Computed values

[PBEsol] ordered Cs0.5K1.5S in No. 115: theoretical bandgap energy = 2.0 eV